monoclinic ordered In$_{0.5}$GaAl$_{0.5}$S$_{3}$ (C2/c) by r²SCAN => energy separation between the two highest valence bands 0.00 eV
orthorhombic Cu$_{2}$NiCo$_{3}$ (Amm2) by HSE => magnetization M 1.11 μB/atom
orthorhombic Zn$_{6}$Cu$_{5}$ (Immm), (001) facet, slab thickness = 11.3 Å by SG4 => DOS near E$_{F}$ (about ±0.2 eV) 0.288 states/eV per atom
ZnSn$_{0.375}$Si$_{0.625}$As$_{2}$ (I$\bar{4}$2d), random mixed crystal by HSE => energy gap to the conduction band edge at the zone-boundary point k = (0.5, 0.5, 0) 1.69 eV
hexagonal Ru$_{7}$Ta (P$\bar{6}$m2) by anisotropic Eliashberg theory in r2SCAN => anisotropic Eliashberg T$_{c}$ (r2SCAN) 7.1 K
Fm-3m Cu(111) on R-3m GeSb2Te4(0001) by r2SCAN+rVV10 => shortest film–substrate distance 2.69 angstrom
Gd(OH)3 (P63/m) by r²SCAN => E$_{f}$ -2.06 eV atom⁻¹
monoclinic Pt$_{6}$NiZr (C2/m) by r²SCAN => Ni quadrupolar coupling constant C$_{Q}$ (absolute value) 25.7 MHz, highest zero-field quadrupole resonance frequency of the Ni nuclei 12.9 MHz
rhombohedral Ga$_{4}$Pd$_{2}$MgSr (R$\bar{3}$m) by r²SCAN => Mg quadrupolar coupling constant C$_{Q}$ (absolute value) 1.90 MHz, highest zero-field quadrupole resonance frequency of the Mg nuclei 0.569 MHz, V$_{zz}$(Pd) 4.34 ×10²¹ V/m², Pd quadrupolar asymmetry parameter η$_{Q}$ 0.00, Pd quadrupolar coupling constant C$_{Q}$ (absolute value) 69.3 MHz, highest zero-field quadrupole resonance frequency of the Pd nuclei 20.8 MHz
tetragonal Al$_{5}$CuPd$_{4}$ (P4/mmm) by r²SCAN => cell volume per atom 14.0 Å3/atom
triclinic Gd$_{2}$GeO$_{7}$C (P$\bar{1}$) by r²SCAN => average Gd Bader charge 2.26 e, average Ge Bader charge 2.44 e, average C Bader charge 2.38 e, average O Bader charge -1.33 e
Ca2SrBr6 (P-62m) by MACE-MPA-0+D3(BJ) (machine-learned potential) => cell volume per atom 27.9 Å3/atom
tetragonal Sn$_{2}$InLa$_{5}$ (I4/mcm) by r²SCAN => magnetization M 0.23 μB/atom
triclinic C$_{18}$H$_{30}$N$_{4}$O$_{8}$S$_{2}$ (P$\bar{1}$) by HSE => calculated minimum direct band gap 4.33 eV, calculated fundamental gap including spin–orbit effects 4.25 eV
triclinic Mg$_{2}$Se$_{3}$O$_{8}$ (P$\bar{1}$) by r²SCAN => E$_{f}$ -1.51 eV atom⁻¹
tetragonal Sn$_{4}$BiTe$_{5}$ (I4/m) by r2SCAN+rVV10 => number of electrons in occupied 6s states per Bi atom 2.0, occupied Bi 6s band center relative to the Fermi level -11.55 eV, number of electrons in occupied 6p states per Bi atom 2.8, occupied Bi 6p band center relative to the Fermi level -3.73 eV, number of electrons in occupied 5s states per Sn atom 1.9, occupied Sn 5s band center relative to the Fermi level -6.94 eV